compound & space group & case & method & remark & result \\
\hline
monoclinic As2 Hg3 I2 & C2/m, monoclinic & at 2 GPa & vdW-DF2 & - & min. optical phonon freq. at Γ (imag. as negative) 21.17 1/cm \\
trigonal Br6 Cs1 Dy1 Sn1 & P312, trigonal & - & r²SCAN+rVV10 & - & Dy–Br nearest-neighbor distance 2.80 angstrom; Sn–Br nearest-neighbor distance 2.96 angstrom; Cs–Br nearest-neighbor distance 3.55 angstrom \\
orthorhombic Mn1 O8 Pa2 Pb1 & Cmmm, orthorhombic & - & DFT-r2SCAN & - & Mn–O nearest-neighbor distance 1.94 angstrom; Pa–O nearest-neighbor distance 2.14 angstrom; Pb–O nearest-neighbor distance 2.35 angstrom \\
B1 TbSb & - & mobile holes (h⁺) & DFT-HSE06 & - & S (600 K, doping 1e+18 cm⁻³) -8 μV/K; S (600 K, doping 1e+19 cm⁻³) -8 μV/K; S (600 K, doping 1e+20 cm⁻³) -7 μV/K; S (600 K, doping 1e+21 cm⁻³) 8 μV/K \\
hexagonal Ca3 Ga3 Ge2 Ru1 & P-62m, hexagonal & - & DFT-r2SCAN & - & N(EF) 0.61 per eV per atom \\
C14H26Cu2N4O10 & P-1 & - & r²SCAN+rVV10 & - & H–O nearest-neighbor distance 0.98 angstrom; N–H nearest-neighbor distance 1.02 angstrom; H–C nearest-neighbor distance 1.08 angstrom; C–O nearest-neighbor distance 1.24 angstrom; shortest C–C bond length 1.39 angstrom; Cu–O nearest-neighbor distance 1.99 angstrom \\
triclinic Ac3 Cl6 N1 & P-1, triclinic & - & r²SCAN+rVV10 & - & convex hull distance ΔE_hull 33 meV/atom; cohesive energy 5.13 eV per atom; ρ 5.28 g/cm3; formation energy per atom including spin-orbit coupling -2.702 eV per atom \\
tetragonal In4 Ir1 Rh3 & P4/mmm, tetragonal & - & DFT-r2SCAN & - & unscreened Drude plasma energy 5.23 eV; lowest principal unscreened plasma frequency 4.67 eV; ħω of the lowest plasmon 11.95 eV; opaque-surface solar absorptance α_sol 45 %; light transmittance τv of a 10 nm layer 31 %; spectral extent of optical hyperbolicity 0.00 eV \\
alpha-CuMoO₄ & - & - & DFT-r2SCAN & - & formation enthalpy -1.64 eV per atom \\
monoclinic B2 Ge3 P2 Si1 & C2, monoclinic & - & RPA@r²SCAN & - & formation enthalpy -0.09 eV per atom \\
orthorhombic As1 Ga1 In1 N1 & Pmn2₁, orthorhombic & - & DFT-r2SCAN & - & near-Fermi-level density of states (DOS, window half-width ≈ 0.2 eV) 0.015 states/eV per atom \\
trigonal Au2 Ga1 Ni1 O4 & P-3m1, trigonal & - & r²SCAN+U & - & mean atoms-in-molecules (AIM) charge on Ni 1.40 e; mean atoms-in-molecules (AIM) charge on Au 0.52 e; mean atoms-in-molecules (AIM) charge on Ga 1.99 e; mean atoms-in-molecules (AIM) charge on O -1.11 e \\
YGe3 & Cmcm & at 300 K & DFT-r2SCAN & metallic, and in good metals electrons carry most of the heat; the lattice part leaves out scattering by electrons, so may be too high & lattice thermal conductivity along the a axis 1.8 W/m·K; b-direction phonon thermal conductivity kph 1.2 W/m·K; lattice thermal conductivity κl in the c direction 2.9 W/m·K \\
ZnAl2SnN4 & I-4 & temperature: 600, bands: hse06, doping: 21 & Boltzmann transport with scattering in proportion to the density of states (r²SCAN's bands fitted to HSE06's, with spin-orbit coupling) & - & p-type Seebeck coefficient S (p = 10²¹ cm⁻³, T = 600 K, τ⁻¹ ∝ DOS) 117 μV/K \\
KY3F10-type KYb₃F₁₀ & - & - & DFT-HSE06 & - & calculated minimum direct band gap 6.46 eV \\
S2 Ta1 & - & two-dimensional (2D) nanosheet, +2.4% uniaxial strain in its plane, at right angles to a shortest lattice vector & DFT-PBEsol & - & calculated Eg 0.00 eV \\
tetragonal As1 Ba4 Bi1 O1 & I4mm, tetragonal & (001)-oriented surface & r²SCAN+rVV10 & - & surface formation energy 0.50 J/m² \\
Ba2EuCmO6 & Fm-3m & - & DFT-r2SCAN & - & formation enthalpy -2.90 eV per atom \\
amorphous Se₄₅Sb₁₉Ge₁₈Te₁₈ & - & - & r²SCAN+rVV10 & a learned potential made the glass; its conductivities tend to be high & Cahill minimum lattice thermal conductivity at 300 K 0.25 W/m·K; high-temperature amorphous limit of thermal conductivity (Cahill–Pohl) 0.26 W/m·K; speed of sound (longitudinal) 2.20 km/s; shear wave speed 1.20 km/s \\
rhombohedral O3 Sn1 Zr1 & R-3, rhombohedral & - & r²SCAN+rVV10 & - & energy separation ΔE to the next valence band 2.02 eV \\
As1 Ga1 & - & In_Ga-Liᵢ associate & DFT-r2SCAN & - & pair binding energy (In_Ga⁰ + Liᵢ⁺¹ ⇌ (In_Ga–Liᵢ)⁺¹, energy cost of separating the pair) 0.02 eV \\
monoclinic Ca2 O7 V2 & C2/m, monoclinic & - & DFT (LDA) & doubtful & effective mass of electrons 1.83 m0 \\
tetragonal Ga1 In1 N2 & I-42d, tetragonal & Ce_In & r²SCAN with HSE06 band edges & further charges may be stable & (+1/0) CTL above the VBM 1.29 eV \\
triclinic Cu1 I3 Zn1 & P-1, triclinic & - & r²SCAN+rVV10 & - & electric field gradient Vzz at Cu -1.97 ×10²¹ V/m²; Cu quadrupolar asymmetry parameter ηQ 0.45; absolute value of the nuclear quadrupole coupling constant of copper 10.5 MHz; highest pure quadrupole resonance frequency of copper 5.43 MHz; electric field gradient Vzz at Zn 3.79 ×10²¹ V/m²; Zn quadrupolar asymmetry parameter ηQ 0.11 \\